Task: estimate the rev-vdW-DF2 result for rhombohedral Ag2WBr6 in R-3.
Answer: conventional cell volume (hexagonal axes, Z = 3) 729.0 Å³

Q: What does DFT-r2SCAN give for Rh$_{16}$NbW$_{7}$O$_{48}$ in No. 69?
A: The conventional cell volume (Z = 4) is 3110 Å³.

Task: estimate the DFT-PBEsol result for Mn$_{3}$Cu in No. 221.
Answer: conventional cell volume 42.25 Å³, number of formula units Z 1 and volume per atom 10.56 Å³

Task: estimate the DFT-PBEsol result for AgCu$_{3}$Pt$_{2}$ in No. 156.
Answer: conventional cell volume 81.64 Å³, number of formula units Z 1 and volume per atom 13.61 Å³

Q: What does DFT-r2SCAN give for CaLuCuSe$_{2}$S in No. 63?
A: The conventional cell volume is 513.4 Å³ and the number of atoms in the cell is 24.

Task: estimate the DFT-r2SCAN result for Li4ScPd3 in Immm.
Answer: conventional cell volume (Z = 2) 242.4 Å³ and volume per atom 15.15 Å³

Task: estimate the DFT-PBE result for D019 NbCo$_{3}$.
Answer: conventional cell volume 95.58 Å³ and number of atoms in the cell 8

Q: What does r²SCAN+rVV10 give for Ba$_{2}$IrS in No. 11?
A: The conventional cell volume (Z = 2) is 247.8 Å³ and the volume per atom is 30.97 Å³.

Q: What does rVV10 give for C$_{5}$H$_{8}$Se$_{3}$ in No. 15?
A: The conventional cell volume is 819.3 Å³ and the number of formula units Z is 4.

Q: What does optB86b-vdW give for YLi4Ag in F-43m?
A: The conventional cell volume (Z = 4) is 442.5 Å³.

Task: estimate the r²SCAN+rVV10 result for Ba$_{4}$CaSe$_{5}$ in No. 166.
Answer: conventional cell volume (hexagonal axes) 1017 Å³ and number of formula units Z 3

Task: estimate the PET-MAD-S 1.6 (machine-learned potential) result for SnSi$_{5}$Ge$_{6}$ in No. 5.
Answer: conventional cell volume 539.1 Å³, number of formula units Z 2 and volume per atom 22.46 Å³

Q: What does DFT-r2SCAN give for Sc$_{5}$Ru$_{4}$Au in No. 123?
A: The conventional cell volume (Z = 1) is 168.4 Å³.

Q: What does r²SCAN+U give for TiTaO4 in I41md?
A: The conventional cell volume (Z = 4) is 274.3 Å³ and the volume per atom is 11.43 Å³.

Task: estimate the PET-OMat-S (machine-learned potential) result for LaPd2 in Fd-3m.
Answer: conventional cell volume (24 atoms) 489.1 Å³

Q: What does DFT-r2SCAN give for Zn2AuGaO4 in P-3m1?
A: The conventional cell volume is 95.92 Å³ and the number of atoms in the cell is 8.

Q: What does r²SCAN+rVV10 give for Ta2TiRh9 in P-3m1?
A: The conventional cell volume (Z = 1) is 169.7 Å³.

Task: estimate the SevenNet-l3i5 (machine-learned potential) result for Rh$_{4}$Ga$_{3}$Ge in No. 123.
Answer: conventional cell volume 114.4 Å³, number of atoms in the cell 8 and volume per atom 14.30 Å³

Q: What does GFN1-xTB (tight binding) give for NbSi$_{3}$C$_{4}$ in No. 160?
A: The conventional cell volume (hexagonal axes) is 285.5 Å³ and the number of atoms in the cell is 24.

Task: estimate the DFT-PBE result for In$_{4}$TiAlAs$_{5}$P in No. 8.
Answer: conventional cell volume (Z = 2) 654.3 Å³ and volume per atom 27.26 Å³

Q: What does DFT-HSE06 give for InAl$_{4}$N$_{2}$As$_{3}$ in No. 119?
A: The conventional cell volume is 352.4 Å³ and the number of atoms in the cell is 20.

Task: estimate the MACE-MPA-0 (machine-learned potential) result for Sc$_{5}$GeSeS$_{4}$ in No. 12.
Answer: conventional cell volume 444.6 Å³ and number of atoms in the cell 22

Q: What does DFT-r2SCAN give for Sc$_{9}$V$_{6}$C$_{14}$ in No. 12?
A: The conventional cell volume (Z = 2) is 663.5 Å³.

Q: What does DFT-r2SCAN give for ZrAuAl$_{2}$ in No. 63?
A: The conventional cell volume is 284.2 Å³ and the number of atoms in the cell is 16.